Calculated properties

## Al3InP4 [Amm2]
vdW-DF3-opt2 results
conventional cell volume: 349.6 Å³
number of formula units Z: 2

## Ti3Sn [Pm-3m]
r2SCAN results
conventional cell volume (4 atoms): 71.72 Å³

## Sc4As3Se [R-3m]
r2SCAN results
conventional cell volume (hexagonal axes, 24 atoms): 492.5 Å³
volume per atom: 20.52 Å³

## HfPtGa6 [R-3m]
r2SCAN results
conventional cell volume (hexagonal axes): 439.2 Å³
number of formula units Z: 3

## TiTaNbHfC4 [P-1]
MACE-MPA-0 (machine-learned potential) results
conventional cell volume: 181.0 Å³
number of formula units Z: 2

## SnMnBr6 [R-3]
PET-OMat-S (machine-learned potential) results
conventional cell volume (hexagonal axes, Z = 3): 728.7 Å³
volume per atom: 30.36 Å³

## Mo2Ta3Nb4 [P-3m1]
MS1 results
conventional cell volume: 154.2 Å³
number of formula units Z: 1
volume per atom: 17.14 Å³

## AlPdRh2 [P4/mmm]
PBEsol results
conventional cell volume: 54.95 Å³
number of formula units Z: 1